Calculated properties

crystal; symmetry; method; result
NaHgMnCl5; C2/c; r2SCAN+U+rVV10; sizes of spin moments (with spin-orbit coupling, Mn) 4.31 μB
MnFr3O4; Imm2, orthorhombic; r2SCAN+U+rVV10; sizes of spin moments (with spin-orbit coupling, Mn) 1.56 μB
TiICl2; P-1, triclinic; r2SCAN+U+rVV10; "sizes of spin moments (with spin-orbit coupling, Ti) 0.84 μB; net spin moment (with spin-orbit coupling) 1.00 μB per formula unit"
WMgBaF7; P2_1/c, monoclinic; r2SCAN+U; sizes of spin moments (with spin-orbit coupling, W) 1.45 μB
UBaTe4; C2/m, monoclinic; r2SCAN+rVV10; "sizes of spin moments (with spin-orbit coupling, U) 2.19 μB; net spin moment (with spin-orbit coupling) 2.11 μB per formula unit"
MnAgTl2Br5; Cmc2_1, orthorhombic; r2SCAN+U+rVV10; sizes of spin moments (with spin-orbit coupling, Mn) 4.58 μB
VHgTlCl4; P2_1/m, monoclinic; r2SCAN+U+rVV10; "sizes of spin moments (with spin-orbit coupling, V) 1.65 μB; net spin moment (with spin-orbit coupling) 2.00 μB per formula unit"
Np2MgK2S6; C2/m, monoclinic; r2SCAN+rVV10; sizes of spin moments (with spin-orbit coupling, Np) 2.73 μB
KPb2NpBr8; P2/m; r2SCAN+U; "sizes of spin moments (with spin-orbit coupling, Np) 3.65 μB; net spin moment (with spin-orbit coupling) 3.88 μB per formula unit"
HfZrTa4; F-43m; r2SCAN; "sizes of spin moments (with spin-orbit coupling, Hf) 0.20 μB; sizes of spin moments (with spin-orbit coupling, Zr) 0.28 μB; net spin moment (with spin-orbit coupling) 1.59 μB per formula unit"
Tl3AcU2Te6; C2/m; r2SCAN+rVV10; sizes of spin moments (with spin-orbit coupling, U) 2.63 μB
Ni3Li3IO8; R-3m, rhombohedral; r2SCAN+U; sizes of spin moments (with spin-orbit coupling, Ni) 1.68 μB